Computed values

Ga3As2PO12 in C2 by PBEsol => unit-cell volume 488.3 Å³, number of atoms in the cell 36
Hf2GeSn in P3m1 by PBE => cell volume V (4 atoms) 95.81 Å³
monoclinic Zn₈Ta₇NbO₂₈ in Cm, #8 by r2SCANh => volume of the unit cell 1177 Å³, number of atoms in the cell 88
La8Sb4AsTe3 in R-3m by r2SCAN+rVV10 => unit cell volume (hexagonal axes) 1619 Å³, number of formula units Z 3
HgAl2TeSe3 in P1 by r2SCAN+rVV10 => cell volume (7 atoms) 190.7 Å³, volume per atom 27.24 Å³
tetragonal LiAlI₄ in I4̄, #82 by r2SCAN => unit cell volume 496.2 Å³, number of atoms in the cell 12, volume per atom 41.35 Å³
YTe in P63/mmc by PBE => conventional cell volume (4 atoms) 118.8 Å³
GdNiAl in P-62m by SevenNet-0 (machine-learned potential) => cell volume V 167.0 Å³, number of atoms in the cell 9